Simulation summary

crystal  space group  system  method  result
orthorhombic Ta5B6  Cmmm, #65  -  r²SCAN  isochoric molar heat capacity at 50 K 26 J/(mol K); isochoric molar heat capacity at 100 K 81 J/(mol K); isochoric molar heat capacity at 200 K 151 J/(mol K); isochoric molar heat capacity at 298 K 197 J/(mol K); isochoric molar heat capacity at 600 K 250 J/(mol K); isochoric molar heat capacity at 1000 K 265 J/(mol K)
(001) cubic V4SiSe8 surface  F-43m, #216  10.0 Å thick  PBEsol+DMFT  electronic specific-heat coefficient γ 91.36 mJ/(mol K²)
cubic RhCo7  Fm-3m, #225  (001) plane strained biaxially by +1.5%  PBEsol+DMFT  electronic specific-heat coefficient γ 104.56 mJ/(mol K²)
triclinic C4H8Li2O8  P-1, #2  -  r²SCAN+rVV10  isochoric molar heat capacity at 50 K 37 J/(mol K); isochoric molar heat capacity at 100 K 95 J/(mol K); isochoric molar heat capacity at 200 K 180 J/(mol K); isochoric molar heat capacity at 298 K 244 J/(mol K); isochoric molar heat capacity at 600 K 370 J/(mol K); isochoric molar heat capacity at 1000 K 444 J/(mol K)
rhombohedral GdNiSn4Ge2  R-3m, #166  -  PBEsol+DMFT  electronic specific-heat coefficient γ 5.768 mJ/(mol K²)
trigonal VIr4Si5  P3m1, #156  -  PBEsol+DMFT  electronic specific-heat coefficient γ 9.96 mJ/(mol K²)
(11-20) rhombohedral CoPtNi3 surface  R3m, #160  3.9 Å thick  PBEsol+DMFT  electronic specific-heat coefficient γ 171.85 mJ/(mol K²)
orthorhombic HfTiP  Pnma, #62  -  r²SCAN  E_hull 0.0 meV per atom; crystal binding energy relative to isolated atoms 6.02 eV atom⁻¹; density of states at the Fermi level 0.72 per eV per atom; Sommerfeld constant without mass enhancement 5.13 mJ/(mol K²); mass per unit volume 8.87 g cm⁻³; formation enthalpy with spin-orbit coupling -1.213 eV atom⁻¹
Sn2OF5  C2/m  -  r²SCAN  isochoric molar heat capacity at 50 K 42.4 J/(mol K); isochoric molar heat capacity at 100 K 90.4 J/(mol K); isochoric molar heat capacity at 200 K 140.8 J/(mol K); isochoric molar heat capacity at 298 K 165.6 J/(mol K); isochoric molar heat capacity at 600 K 189.6 J/(mol K); isochoric molar heat capacity at 1000 K 196.0 J/(mol K)
rhombohedral La3Fe7B2  R-3m, #166  -  r²SCAN  E_hull 171 meV per atom; crystal binding energy relative to isolated atoms 4.69 eV atom⁻¹; density of states at the Fermi level 0.59 per eV per atom; Sommerfeld constant without mass enhancement 16.7 mJ/(mol K²); mass per unit volume 7.45 g cm⁻³
rhombohedral Na3MnNp3S8  R-3m, #166  -  r²SCAN  E_hull 63 meV per atom; crystal binding energy relative to isolated atoms 4.57 eV atom⁻¹; density of states at the Fermi level 0.34 per eV per atom; Sommerfeld constant without mass enhancement 12.2 mJ/(mol K²); mass per unit volume 5.03 g cm⁻³; formation enthalpy with spin-orbit coupling -1.682 eV atom⁻¹
monoclinic Y5SnS5  C2/m, #12  -  r²SCAN+rVV10  E_hull 81 meV per atom; crystal binding energy relative to isolated atoms 5.75 eV atom⁻¹; density of states at the Fermi level 0.19 per eV per atom; Sommerfeld constant without mass enhancement 5.0 mJ/(mol K²); mass per unit volume 4.42 g cm⁻³; formation enthalpy with spin-orbit coupling -2.061 eV atom⁻¹